Computed values

Ba₂Sc₁₂Pd₁₀CuSb₁₂S₂ [Pmm2] by DFT-r2SCAN -> unit-cell volume (39 atoms) 881.0 Å³
Cs₂TlI₃ [P3̄m1] by DFT-PBE -> cell volume (6 atoms) 329.8 Å³
Sc3IrC4 [C2/m] by DFT-PBE -> unit-cell volume (32 atoms) 374.4 Å³
TaNb₂Ag₆In₃ [Cmmm] by DFT-PBEsol -> unit cell volume (Z = 2) 431.6 Å³
C₁₂H₁₀O₂ [P2₁/c] by r²SCAN+D3(BJ) -> unit-cell volume 469.0 Å³, number of atoms in the cell 48
CdZn14Al [P-6m2] by r²SCAN+rVV10 -> volume of the unit cell 238.4 Å³, number of atoms in the cell 16
half-Heusler ErPdBi by BEEF-vdW -> cell volume (12 atoms) 305.8 Å³, volume per atom 25.48 Å³
FeCo₂InC [P4/mmm] by DFT-r2SCAN -> conventional cell volume 57.25 Å³, number of atoms in the cell 5
MgSiF₆ (magnesium hexafluorosilicate) [Fm3̄m] by DFT-r2SCAN -> unit-cell volume 391.4 Å³, number of formula units Z 4, volume per atom 12.23 Å³
HfTiMn₄ [R3m] by DFT-r2SCAN -> unit-cell volume (hexagonal axes) 267.5 Å³, number of formula units Z 3
MgCdPtO4 [P1] by HSEsol -> unit cell volume (28 atoms) 331.5 Å³
Ba₂LaTaO₆ [I4/m] by DFT-HSE06 -> conventional cell volume (20 atoms) 321.8 Å³
InCoAu₂Sn₂ [Immm] by DFT-r2SCAN (remark: doubtful: it relaxed to a cell whose proportions differ from the given one's by over 8%) -> unit cell volume (12 atoms) 241.6 Å³
CrNb₄ [I4/m] by DFT-PBEsol -> unit cell volume (Z = 2) 162.2 Å³
ScCo2Sn [Fm-3m] by DFT-r2SCAN -> unit cell volume 240.5 Å³, number of formula units Z 4
Li2LuBiTe4 [P2/m] by PET-MAD-S 1.6 (machine-learned potential) -> cell volume V (Z = 1) 229.7 Å³
CoNiIr3In2 [P1] by DFT-r2SCAN -> unit-cell volume 1038 Å³, number of formula units Z 9
ordered PtTe₀.₅S₀.₅Se [C2/m] by r²SCAN+D3(BJ) -> volume of the conventional unit cell (24 atoms) 530.4 Å³, volume per atom 22.10 Å³
Hf₂Mo₃B₄ [Pnma] by DFT-r2SCAN -> unit cell volume (36 atoms) 432.7 Å³
monoclinic copper germanium sulfide [Cc] by DFT-r2SCAN -> volume of the unit cell (Z = 4) 438.3 Å³
Ca2YRuO6 [C2/m] by SevenNet-0 (machine-learned potential) (remark: not the ground state) -> volume of the conventional unit cell (20 atoms) 267.0 Å³
RhInGa [P-62m] by DFT-r2SCAN -> unit-cell volume 152.3 Å³, number of atoms in the cell 9
Fe7Co [Im-3m] by DFT-PBEsol -> unit cell volume 175.1 Å³, number of atoms in the cell 16
Pb₄(BO₃)₂(SO₄) [P2₁/c] by optB88-vdW -> unit-cell volume (Z = 4) 1008 Å³, volume per atom 14.82 Å³